HSE06 run on β-Hf₂O₉P₂ finished: electronic permittivity = 3.02, refractive index = 1.74, birefringence = 0.110, reflectance below the gap = 0.073, electronic polarisability = 16.3 Å³ per formula unit
r2SCAN run on Al₂AsP in I4̄2d finished: electronic permittivity = 7.77, ionic permittivity = 2.10, refractive index = 2.79, birefringence = 0.001, reflectance below the gap = 0.223, electronic polarisability = 14.3 Å³ per formula unit